compound & symmetry & theory & result \\
\hline
Ac3MoN5 & I4/mcm & DFT-r2SCAN & minimum molybdenum–nitrogen bond distance d_min 1.85 angstrom; minimum actinium–nitrogen bond distance d_min 2.58 angstrom \\
HfTiC & C2/m & DFT-r2SCAN & minimum titanium–carbon bond distance d_min 2.15 angstrom; minimum hafnium–carbon bond distance d_min 2.22 angstrom \\
Mg5Pt6Ge & Cmmm & DFT-r2SCAN & minimum platinum–germanium bond distance d_min 2.69 angstrom; minimum magnesium–platinum bond distance d_min 2.70 angstrom \\
NaLiHg2Cl6 & R-3 & r2SCAN+rVV10 & minimum mercury–chlorine bond distance d_min 2.45 angstrom; minimum lithium–chlorine bond distance d_min 2.53 angstrom; minimum sodium–chlorine bond distance d_min 2.71 angstrom \\
RbKPb2As2 & P3m1 & r2SCAN+rVV10 & minimum lead–arsenic bond distance d_min 2.82 angstrom; minimum potassium–arsenic bond distance d_min 3.24 angstrom; minimum rubidium–arsenic bond distance d_min 3.35 angstrom \\
NbV2Sn & P4/mmm & DFT-r2SCAN & minimum niobium–vanadium bond distance d_min 2.75 angstrom; minimum vanadium–tin bond distance d_min 2.87 angstrom \\
α-Mg2P2O7 & - & DFT-r2SCAN & minimum phosphorus–oxygen bond distance d_min 1.50 angstrom; minimum magnesium–oxygen bond distance d_min 1.96 angstrom \\
LaPt & Pnma & DFT-r2SCAN & minimum lanthanum–platinum bond distance d_min 3.00 angstrom \\